Simulation summary

| Formula | Symmetry | System | Functional | Remark | Result | experimental value |
|---|---|---|---|---|---|---|
| Ni3CuZn4 | I4/mmm | - | r2SCAN | - | unscreened plasma frequency 6.66 eV; rms band velocity at the Fermi level 8.55 ×10⁵ m/s; ρλ 9.73 ×10⁻¹⁶ Ω m²; lowest plasma frequency ω_p 5.93 eV; maximum plasma frequency 7.92 eV; product of bulk resistivity and mean free path (ρ_0λ) along the optimal axis 7.21 ×10⁻¹⁶ Ω m² | - |
| YPaC2 | R-3m | - | r2SCAN | - | heat of formation -0.58 eV atom⁻¹ | - |
| K4US5 | I4 | - | r2SCAN+SOC | - | valence-band spin splitting Δ_v 0.00 meV; SOC-induced conduction-band spin splitting 11 meV | - |
| LaNiSiH | P4/nmm | - | r2SCAN | - | unscreened free-carrier plasma energy ħω_p 4.26 eV; minimum Drude plasma frequency over polarization directions 2.99 eV; lowest plasmon energy ħω_pl 14.51 eV; solar absorptance of an opaque sample 52 %; daylight transmittance of a 10 nm film 35 %; spectral width of the hyperbolic regime 0.00 eV | - |
| Ra3CdGe2O8 | P-3m1 | - | r2SCAN | - | average net Bader charge per Ra atom 1.64 e; average net Bader charge per Cd atom 1.37 e; average net Bader charge per Ge atom 2.37 e; average net Bader charge per O atom -1.38 e | - |
| La2Au3GaAl4 | P-4m2 | - | PBEsol+SOC | - | median phonon energy weighted by contribution to the resistivity at 77 K 9.3 meV | - |
| InPS4 | P-42c | - | r2SCAN+rVV10 | - | hull distance 59 meV per atom; atomization energy per atom 3.52 eV atom⁻¹; theoretical density 2.92 g/cc | InPS4 (tetragonal, I-4): density 3.16 g/cm³ |
| ilmenite-type CuVO3 | R-3 | molybdenum-on-vanadium substitution | r2SCAN with HSE06 band edges | - | number of unpaired spins in charge state +1 0.00; number of unpaired spins in charge state 0 1; number of unpaired spins in charge state -1 0.00 | - |
| C12H9Cl2N5OZn2 | C2/c | - | r2SCAN+rVV10 | - | modulus of elasticity in shear 8.3 GPa; Young's modulus E 22.0 GPa; Poisson's ratio (μ) 0.34; theoretical density 2.07 g/cc; bulk modulus B 16.3 GPa; universal anisotropy 8.7 | - |
| spinel-type K2Zn(CN)4 | - | - | optB86b-vdW | - | shear modulus (isotropic average) 3.65 GPa; E_iso 10.3 GPa; ν_iso 0.412; second-order elastic constant C11 26.2 GPa; second-order elastic constant C12 16.0 GPa; second-order elastic constant C13 16.0 GPa | - |
| Pb2TeSe6 | C2/m | - | MACE-MPA-0 (machine-learned potential) | - | heat of formation -0.16 eV atom⁻¹ | - |
| CaPt2In2 | P21/m | - | r2SCAN | - | theoretical electronic band gap E_g with SOC included 0.00 eV | - |
| half-Heusler LiAlSi | - | - | r2SCAN | - | theoretical density 1.99 g/cc; formation energy ΔE_cp relative to the most competing phases -102 meV per atom; atomization energy per atom 3.53 eV atom⁻¹ | - |
| BeTe | F-43m | P substituting for Te, 1 in 27 | vdW-DF-cx | doubtful: it includes the strain energy of another functional's geometry | energy of substitution 0.89 eV | - |
| LuNi2Al3 | P6/mmm | - | r2SCAN | - | average net Bader charge per Lu atom 1.63 e; average net Bader charge per Ni atom -2.66 e; average net Bader charge per Al atom 1.23 e | - |
| sarcopside-type Co3(PO4)2 | - | - | r2SCAN+U | - | √⟨u_a²⟩ of Co at 298 K 0.081 Å; rms vibrational amplitude of Co in the b direction at 298 K 0.077 Å; rms vibrational amplitude of cobalt in the c direction at 298 K 0.076 Å; √⟨u_a²⟩ of P at 298 K 0.071 Å; rms vibrational amplitude of P in the b direction at 298 K 0.063 Å; rms vibrational amplitude of phosphorus in the c direction at 298 K 0.067 Å | - |